DFT results

Within r2SCAN+rVV10, Sb2TeSe5 (Cmcm) is found to have an E_hull of 125 meV/atom, a cohesive energy (E_coh) of 2.76 eV per atom, a total DOS at the Fermi energy of 0.16 per eV per atom, a Sommerfeld parameter γ from the bare DOS at EF of 3.04 mJ/(mol K²), a density ρ of 5.01 g/cm3 and a SOC-corrected formation energy of -0.053 eV per atom.
MgPd6Te (P4/mmm, tetragonal) was studied in DFT (r2SCAN), where its E_hull equals 61 meV/atom, its cohesive energy (E_coh) equals 3.92 eV per atom, its total DOS at the Fermi energy equals 0.54 per eV per atom, its Sommerfeld parameter γ from the bare DOS at EF equals 10.24 mJ/(mol K²), its density ρ equals 10.36 g/cm3 and its SOC-corrected formation energy equals -0.341 eV per atom.
Pd5PtIn6 (Cmmm, orthorhombic) was studied in DFT (r2SCAN), where its E_hull equals 31 meV/atom, its cohesive energy (E_coh) equals 3.94 eV per atom, its total DOS at the Fermi energy equals 0.29 per eV per atom, its Sommerfeld parameter γ from the bare DOS at EF equals 8.2 mJ/(mol K²), its density ρ equals 11.2 g/cm3 and its SOC-corrected formation energy equals -0.548 eV per atom.
Within DFT (r2SCAN), Ba2Pd6InBi (C2/m, monoclinic) is found to have an E_hull of 93 meV/atom, a cohesive energy (E_coh) of 3.89 eV per atom, a total DOS at the Fermi energy of 0.48 per eV per atom, a Sommerfeld parameter γ from the bare DOS at EF of 11.3 mJ/(mol K²), a density ρ of 8.37 g/cm3 and a SOC-corrected formation energy of -0.547 eV per atom.
Ag7Sb (Fm-3m, cubic) was studied in DFT (r2SCAN), where its E_hull equals 51 meV/atom, its cohesive energy (E_coh) equals 2.78 eV per atom, its total DOS at the Fermi energy equals 0.22 per eV per atom, its Sommerfeld parameter γ from the bare DOS at EF equals 4.08 mJ/(mol K²), its density ρ equals 9.94 g/cm3 and its SOC-corrected formation energy equals 0.052 eV per atom.
RhOsO4 (Cmmm, orthorhombic) was studied in DFT (r2SCAN), where its E_hull equals 0.0 meV/atom, its cohesive energy (E_coh) equals 5.27 eV per atom, its total DOS at the Fermi energy equals 0.13 per eV per atom, its Sommerfeld parameter γ from the bare DOS at EF equals 1.86 mJ/(mol K²), its density ρ equals 9.36 g/cm3 and its SOC-corrected formation energy equals -1.126 eV per atom.
Within DFT (r2SCAN), La2Zn3GaGe4 (P-4m2, tetragonal) is found to have an E_hull of 74 meV/atom, a cohesive energy (E_coh) of 3.54 eV per atom, a total DOS at the Fermi energy of 0.30 per eV per atom, a Sommerfeld parameter γ from the bare DOS at EF of 7.1 mJ/(mol K²) and a density ρ of 6.83 g/cm3.
Within DFT (r2SCAN), MgCuSn (P-62m, hexagonal) is found to have an E_hull of 110 meV/atom, a cohesive energy (E_coh) of 3.03 eV per atom, a total DOS at the Fermi energy of 0.28 per eV per atom, a Sommerfeld parameter γ from the bare DOS at EF of 2.01 mJ/(mol K²), a density ρ of 6.16 g/cm3 and a SOC-corrected formation energy of -0.078 eV per atom.
CuAu5Zn6 (Immm, orthorhombic) was studied in DFT (r2SCAN), where its E_hull equals 19 meV/atom, its cohesive energy (E_coh) equals 2.68 eV per atom, its total DOS at the Fermi energy equals 0.23 per eV per atom, its Sommerfeld parameter γ from the bare DOS at EF equals 6.4 mJ/(mol K²), its density ρ equals 13.16 g/cm3 and its SOC-corrected formation energy equals -0.201 eV per atom.
Within r2SCAN+U, FeGaRuO6 (P-31c) is found to have an E_hull of 100 meV/atom, a total DOS at the Fermi energy of 0.25 per eV per atom, a Sommerfeld parameter γ from the bare DOS at EF of 5.22 mJ/(mol K²) and a density ρ of 5.82 g/cm3.
ZrCoNiIn (F-43m, cubic) was studied in DFT (r2SCAN), where its E_hull equals 0.0 meV/atom, its cohesive energy (E_coh) equals 4.76 eV per atom, its total DOS at the Fermi energy equals 0.21 per eV per atom, its Sommerfeld parameter γ from the bare DOS at EF equals 2.00 mJ/(mol K²) and its density ρ equals 8.60 g/cm3.
Ni5AlSe8 (F-43m, cubic) was studied in DFT (r2SCAN), where its E_hull equals 41 meV/atom, its cohesive energy (E_coh) equals 3.80 eV per atom, its total DOS at the Fermi energy equals 0.35 per eV per atom, its Sommerfeld parameter γ from the bare DOS at EF equals 11.6 mJ/(mol K²) and its density ρ equals 6.01 g/cm3.